DFT results

## hexagonal ZrVB₄ (P6/mmm, #191)
DFT (r2SCAN) results
conventional cell volume: 53.94 Å³
number of atoms in the cell: 6

## orthorhombic ScTa₂V (Pmm2, #25)
DFT (PBE) results
unit cell volume: 72.94 Å³
number of formula units Z: 1